Crystal, Symmetry, Functional, Result
monoclinic Rh2Pt4Sb, C2/m, DFT-r2SCAN, colour CIELAB (L*) 86; colour CIELAB (a*) -1; colour CIELAB (b*) 4; colour CIELAB (C*) 4
trigonal LaMgGa2Al2, P-3m1, DFT-r2SCAN, reflectance (450 nm) 58 %; reflectance (550 nm) 62 %; reflectance (633 nm) 64 %; reflectance (650 nm) 64 %